Calculated properties

| Crystal | System | experiment | Method | Phonon-limited resistivity at 300 K [μΩ cm] |
|---|---|---|---|---|
| Cu | P = 8 GPa | Cu (fcc, Fm-3m) at ambient pressure: resistivity = 1.7 μΩ cm (298 K) | DFT-PBEsol | 1.5 |
| Pt | biaxially strained by -1.2% in the (001) plane | unstrained Pt (Fm-3m): resistivity = 10.5 μΩ cm (bulk value) | DFT-r2SCAN | 9.8 |